With r2SCAN+rVV10, we obtain for C16H15N2O3P [P-1] an electric field gradient V$_{zz}$ at P of 3.71 ×10²¹ V/m² and a η of the EFG at P of 0.32. With r²SCAN, we obtain for La3Ga [Pm-3m] an unscreened intraband plasma energy of 4.20 eV, a lowest volume plasmon energy E$_{p}$ of 10.24 eV, a Q$_{LSP}$ (−ε′/ε″) at 633 nm of 0.42, a solar absorptance of an opaque sample of 32 %, a fraction of daylight transmitted by a 10-nm-thick film of 17 % and an avg. Im ε$_{inter}$ for λ from 800 to 2500 nm of 43.